Simulation summary

r2SCAN meta-GGA run on HgZn3Se4 (Pmn21) finished: Frohlich parameter (hole) = 0.94, Fröhlich coupling constant αe = 0.40
r2SCAN meta-GGA run on wurtzite-derived Zn3MoN4 finished: Frohlich parameter (hole) = 1.3, Fröhlich coupling constant αe = 1.3
r2SCAN meta-GGA run on Ag2CdSiTeS3 (Cm) finished: Frohlich parameter (hole) = 1.1, Fröhlich coupling constant αe = 0.50
r2SCAN meta-GGA run on Na3LaNd2Te6 (C2/m) finished: Frohlich parameter (hole) = 1.7, Fröhlich coupling constant αe = 1.5
r2SCAN meta-GGA run on Ga4Sb3As (I-42m) finished: Frohlich parameter (hole) = 0.069, Fröhlich coupling constant αe = 0.023